Computed values

Calculations on rhombohedral V$_4$Pt (R-3m) with PBEsol yield a unit cell volume (hexagonal axes) of 197.8 Å³ and a number of atoms in the cell of 15.
With rVV10, we obtain for Sc2SnSi3O11 (P1) a unit cell volume of 250.2 Å³ and a number of formula units Z of 1.
With r2SCAN, we obtain for orthorhombic Ca$_2$Pt$_3$Si$_5$ (Ibam) a unit cell volume (Z = 4) of 688.0 Å³.
Calculations on hexagonal YZrCu$_2$Sn$_2$ (P-6m2) with HSE06 yield a unit cell volume (6 atoms) of 121.9 Å³ and a volume per atom of 20.32 Å³.
Calculations on orthorhombic WSF$_4$ (Pca2$_1$) with r²SCAN+U+rVV10 yield a unit cell volume (Z = 8) of 829.4 Å³.
With r2SCAN, we obtain for tetragonal SrHfO$_3$ a unit cell volume (Z = 4) of 271.7 Å³ and a volume per atom of 13.59 Å³.
With SevenNet-l3i5 (machine-learned potential), we obtain for rhombohedral Mo$_3$PdSe$_8$ (R-3) a unit cell volume (hexagonal axes, 36 atoms) of 727.6 Å³.
With r2SCAN, we obtain for trigonal LiTaMoO$_6$ (P31c) a unit cell volume (18 atoms) of 195.8 Å³ and a volume per atom of 10.88 Å³.
Calculations on monoclinic SrPb$_5$Si$_2$Cl$_4$ (C2/m) with PET-MAD-S 1.6 (machine-learned potential) yield a unit cell volume (Z = 2) of 749.3 Å³ and a volume per atom of 31.22 Å³.
With r2SCAN, we obtain for orthorhombic Co$_5$Al (Amm2) a unit cell volume of 133.1 Å³ and a number of atoms in the cell of 12.
With rVV10, we obtain for trigonal As$_3$Ga$_3$N$_4$Sb$_2$ (P3m1) a unit cell volume (12 atoms) of 218.6 Å³ and a volume per atom of 18.22 Å³.
Calculations on tetragonal LiNiO$_2$ (P4/mmm) with LDA+U yield a unit cell volume of 29.61 Å³ and a number of atoms in the cell of 4.